DFT results

Compound & Space group & Case & Method & Result \\
\hline
orthorhombic Cr3V & Cmcm & neutral C_i, cell size N_atoms = 32 & DFT (PBEsol) & density of states within about 0.4 eV of the Fermi level 0.644 states/eV per atom \\
tetragonal Ir5Hf3B2 & P4/mbm & Co_Ir (4-fold site), 1 out of 20 & TM & density of states within about 0.4 eV of the Fermi level 0.321 states/eV per atom \\
Cu2CdGeS4 & Ama2 & - & optB88-vdW & density of states within about 0.4 eV of the Fermi level 0.388 states/eV per atom \\
TiVIn & I4mm & - & DFT-LDA & density of states within about 0.4 eV of the Fermi level 1.161 states/eV per atom; spin polarisation near the Fermi level -1.74 %; largest spin moment on one atom 1.003 μB \\